We ran PBEsol on HSE06 bands + spin-orbit coupling on B$_{2}$NP in P3m1, #156 (+1.5% biaxial strain in the (11-20) plane) and found that its average hole mobility in the strained plane at 300 K is 280.6 cm²/(V s).